Task: estimate the DFT-PBEsol result for SrCaSn2Te3S [Pm] (remark: doubtful).
Answer: isotropically averaged refractive index n(λ → ∞) 3.302